{"formula": "V3PbC", "sg": "Cmcm", "case": "at 4 GPa", "xc": "r²SCAN", "longest distance from C to its first shell of neighbours [Å]": 2.012, "change in volume [%]": -2.832}
{"formula": "NbZr2C", "sg": "#63", "case": "+1% biaxial strain in the (010) plane", "xc": "PBEsol", "longest distance from C to its first shell of neighbours [Å]": 2.628, "strain normal to the (010) plane [%]": -0.692}